r²SCAN predicts that Co5In2Ni (space group Cm, #8) has a unit cell volume of 218.1 Å³, a number of atoms in the cell of 16 and a volume per atom of 13.63 Å³. r²SCANh predicts that CrCd8Ge7P16 (space group I-4, #82) has a unit cell volume (Z = 2) of 1425 Å³ and a volume per atom of 22.27 Å³. PET-OMat-S (machine-learned potential) predicts that AuCu2Sn (space group P3m1, #156) has a unit cell volume of 68.78 Å³ and a number of formula units Z of 1. GFN1-xTB (tight binding) predicts that Pb10TeSSe8 (space group P-1, #2) has a unit cell volume (20 atoms) of 520.9 Å³.